Compound; Symmetry; Case; Functional; Remark; Result; observed
tetragonal PdCuLaSb2; P4/nmm; neutral boron interstitial, cell size N_atoms = 40; vdW-DF3-opt2; -; electronic density of states near the Fermi level (within about 0.4 eV) 0.354 states/eV per atom; -
Y2RuP; Amm2; -; r²SCAN; -; "electronic density of states near the Fermi level (within about 0.2 eV) 0.503 states/eV per atom; ⟨vF⟩ 3.413 10⁵ m/s; unscreened plasma energy averaged over polarisation directions 2.889 eV; orientation-averaged ρλ product 23.25 10⁻¹⁶ Ω m²"; -
orthorhombic Nb4AsP3; Pmm2; -3% biaxial strain parallel to (001); HSE; -; theoretical VBM–CBM gap 0.00 eV; -
monoclinic TaOsSr2O6(31-1); C2/m; -; r²SCAN; -; surface energy γ 1.35 J m⁻²; -
monoclinic HgK2SiSSe3; Cm; -; r²SCAN; doubtful; harmonic mean of the directional hole effective masses 1.073 m_e; -
Tb4Ga2O9; P21/c; temperature: 300; Boltzmann equation in PET-OMat, on a structure that the potential relaxed and DFT didn't; -; "MLIP-BTE fraction of phonon thermal conductivity arising from intermode tunneling at room temperature 28.00 %; Γ_4ph/Γ_total of heat-carrying modes (300 K, BTE, ML potential) 7.0 %; phonon mean free path at 50% cumulative lattice thermal conductivity at room temperature (BTE, machine-learning potential) 35.6 nm; lattice thermal conductivity along the a axis at room temperature from the Boltzmann transport equation with a machine learning interatomic potential 2.08 W/(m K); lattice contribution to the thermal conductivity along b at room temperature (Boltzmann transport, ML interatomic potential) 1.75 W/(m K); phonon thermal conductivity along the c axis at room temperature from the BTE with an ML potential 1.59 W/(m K)"; -
monoclinic BiLa6Te5; C2/m; -; r2SCAN+rVV10; -; "mean Bader basin volume V_Bader of La 24.9 Å³; mean Bader basin volume V_Bader of Bi 45.7 Å³; mean Bader basin volume V_Bader of Te 43.0 Å³"; -
tetragonal InIrNi2B; P4/mmm; -; r²SCAN; metallic, and in good metals electrons carry most of the heat; "PBEsol Wiedemann-Franz electronic thermal conductivity κel at room temperature 17 W/(m K); longitudinal elastic wave velocity (vl) 4.92 km/s; S-wave velocity VS 2.29 km/s; Debye-averaged speed of sound 2.58 km/s; θ_Debye 330 K; minimum lattice thermal conductivity κ_min 0.97 W/(m K)"; -
rhombohedral RuHo6O12; R-3; -; HSE; 4f levels left out; theoretical VBM–CBM gap 1.00 eV; -
monoclinic VMn7Ba16O32; Cm; -; r2SCANh; the magnetic order is undecided; magnetic moment per atom 0.18 μB/atom; -
NdPt2Ge2; I4/mmm; -; r²SCAN; -; ρλ figure of merit along the worst transport axis 13.7 ×10⁻¹⁶ Ω m²; -
half-Heusler IrNbGe; -; neutral germanium-on-niobium antisite defect, cell size N_atoms = 24; r²SCAN; -; "mean outward relaxation of the nearest neighbours around the defect -0.008 Å; greatest distance moved by any host atom 0.008 Å"; -
LaNiC2; Amm2; -; Meep, on r2SCAN; -; "wire-grid polarizer extinction ratio at 248 nm 24.6 dB; transmission of the wire grid at 248 nm 46 %"; -
tetragonal Pd3FeLa2As4; P-4m2; -; r²SCAN; -; largest on-site spin moment (sphere-integrated) 2.86 μ_B; -
monoclinic AlPO4; P21; electrons as charge carriers; r2SCAN with spin–orbit coupling; -; "thermopower at 600 K for a doping level of 1e+18 cm⁻³ -510 μV/K; thermopower at 600 K for a doping level of 1e+19 cm⁻³ -313 μV/K; thermopower at 600 K for a doping level of 1e+20 cm⁻³ -135 μV/K"; -
Sr3Ga3Ge2NbO14; P321; -; r²SCAN; -; low-frequency dielectric constant 14.9; -
orthorhombic Al4NiZr; Cmcm; -; r²SCAN; -; ρλ figure of merit along the worst transport axis 27.3 ×10⁻¹⁶ Ω m²; -
Ti3V2Ge3; P63/mcm; -; r²SCAN; -; "largest atom-resolved magnetic moment 1.10 μ_B; spontaneous magnetization 0.00 T; absolute DOS spin polarization at EF 0.00 %; energy of the lowest non-ferromagnetic order relative to the ferromagnetic state -51 meV per magnetic atom"; -
CsCl-type InLa; -; neutral lanthanum-site vacancy, cell size N_atoms = 32; HISS; -; electronic density of states near the Fermi level (within about 0.4 eV) 0.487 states/eV per atom; -
orthorhombic BiGa; Fmmm; -; r2SCAN+rVV10; -; "44 component of the elastic stiffness tensor in Voigt notation 2.7 GPa; 55 component of the elastic stiffness tensor in Voigt notation 2.9 GPa; 66 component of the elastic stiffness tensor in Voigt notation 25.7 GPa"; -
orthorhombic Dy3S2Cl5; Pnma; -; r²SCAN; -; "lattice vibrational free energy at 50 K 30 meV/atom; lattice vibrational free energy at 100 K 26 meV/atom; lattice vibrational free energy at 200 K 5 meV/atom; lattice vibrational free energy at 298 K -26 meV/atom; lattice vibrational free energy at 600 K -164 meV/atom; lattice vibrational free energy at 1000 K -407 meV/atom"; -
trigonal Tm2DyN3; P-3m1; -; r²SCAN; -; "density-of-states mass of conduction electrons 0.58 m_e; effective density of states for electrons at room temperature 1.1e+19 per cm³; gap to the next-higher conduction band 3.57 eV; effective hole mass 0.48 m_e; valence band DOS mass 1.1 m_e; effective density of states in the valence band at room temperature 2.9e+19 per cm³"; -
cubic ZrC; -; -; MS2; -; "polycrystalline shear modulus G 174 GPa; Young's modulus (isotropic average) 419 GPa; isotropic Poisson's ratio 0.201; elastic stiffness coefficient c11 494 GPa; elastic stiffness coefficient c12 102 GPa; elastic stiffness coefficient c13 102 GPa"; shear modulus 178 GPa (B1, 300 K), Young's modulus 400 GPa (B1), Poisson's ratio 0.19 (298 K), C11 472 GPa (rock salt, single crystal), C12 98.7 GPa (cubic, single crystal, 298 K)
orthorhombic AlLa2Te; Cmcm; -; r²SCAN; -; volume per atom 32.5 Å^3/atom; -
triclinic W2Mn2LaSr3O12; P1; -; r2SCAN+U and HSE06; -; "largest thickness-shear coupling k² 0.7 %; largest effective transverse piezoelectric coefficient of a clamped film 0.32 C/m2; highest piezoelectric harvester figure of merit 0.43 GPa"; -
triclinic In6Te4Se3S; P1; -; PET-OMat-S (machine-learned potential); -; bulk modulus B0 31 GPa; -
orthorhombic CdSiP2; Pna21; -; r²SCAN; without LO-TO splitting; ω_max(Γ) 491 cm^-1; -
cubic InCu2Ta; Fm-3m; -; PET-OMat-S (machine-learned potential); -; lowest zone-center optical phonon frequency (negative if imaginary) 133.2 cm^-1; -
tetragonal SnLa4Sb2; I-42d; -; r2SCAN+rVV10; -; bulk modulus B0 57 GPa; -
tetragonal In11Ba; I41/amd; -; r²SCAN; -; density of states at the Fermi energy 0.44 per eV per atom; -
hexagonal AlV2As3; P63mc; -; r2SCAN+rVV10; -; "largest atom-resolved magnetic moment 2.14 μ_B; spontaneous magnetization 0.00 T; absolute DOS spin polarization at EF 0.00 %; energy of the lowest non-ferromagnetic order relative to the ferromagnetic state -63 meV per magnetic atom"; -
monoclinic Cs2S2O5(001); P21/m; -; r2SCAN+rVV10; -; surface energy γ 0.18 J m⁻²; -